- Tb7FeI12 in R-3, (10-10) surface, ending in I over I, I, Tb, I, Tb, I, I, Tb and TbFe: r²SCAN+rVV10 ionisation energy of the slab (vacuum level minus highest occupied level) 4.01 eV, isotropic surface stress f (tensile positive) -0.1 N/m